DFT results

CuHg2AlS4 in I-4 by mBEEF (remark: doubtful: it includes the strain energy of another functional's geometry) -> formation enthalpy -0.54 eV/atom
vacancy-ordered double perovskite Br₆Rb₂Sn by PET-OMat-S+D3(BJ) (machine-learned potential) -> formation enthalpy -1.51 eV/atom